Calculated properties

bismuth orthoniobate (P-1, triclinic) was studied in r²SCAN, where its mean on site force constant (Bi) equals 181 N/m, its mean on site force constant (Nb) equals 488 N/m and its mean on site force constant (O) equals 189 N/m.

Within r2SCAN+U, NiZnMg14O16 (Pmmm, orthorhombic) is found to have a mean on site force constant (Mg) of 190 N/m, a mean on site force constant (Zn) of 158 N/m, a mean on site force constant (Ni) of 211 N/m and a mean on site force constant (O) of 196 N/m.

Within r²SCAN, Be3ZnKF9 (P-6c2, hexagonal) is found to have a mean on site force constant (K) of 35 N/m, a mean on site force constant (Zn) of 187 N/m, a mean on site force constant (Be) of 301 N/m and a mean on site force constant (F) of 158 N/m.

Within r²SCAN, orthorhombic lithium superoxide is found to have a mean on site force constant (Li) of 55 N/m and a mean on site force constant (O) of 279 N/m.

Within r²SCAN, SnO4Se (Ima2, orthorhombic) is found to have a mean on site force constant (Sn) of 399 N/m, a mean on site force constant (Se) of 539 N/m and a mean on site force constant (O) of 242 N/m.

SrFeF4 (I4/mcm) was studied in r2SCAN+U, where its mean on site force constant (Sr) equals 137 N/m, its mean on site force constant (Fe) equals 198 N/m and its mean on site force constant (F) equals 89 N/m.

Within r²SCAN, La(BF4)3 (P63/m) is found to have a mean on site force constant (La) of 220 N/m, a mean on site force constant (B) of 585 N/m and a mean on site force constant (F) of 221 N/m.

ZnK2Ge2O6 (C222_1, orthorhombic) was studied in r²SCAN, where its mean on site force constant (K) equals 35 N/m, its mean on site force constant (Zn) equals 187 N/m, its mean on site force constant (Ge) equals 597 N/m and its mean on site force constant (O) equals 250 N/m.